| crystal | space group | functional | ρ [g cm⁻³] | energy of cohesion [eV per atom] | DOS(E_F) [per eV per atom] |
|---|---|---|---|---|---|
| monoclinic Sr2FeCo3Si4 (strontium iron cobalt silicide) | #8 | r²SCAN | 5.17 | 4.51 | 0.36 |